Computed values

Task: estimate the rVV10 result for HfTaSnSe6 (hafnium tantalum tin selenide) (Cm, No. 8).
Answer: cell volume 462.7 Å³ and number of formula units Z 2

Q: What does rev-vdW-DF2 give for HgSbP (R3m, No. 160)?
A: The volume of the conventional unit cell (hexagonal axes, 9 atoms) is 252.1 Å³.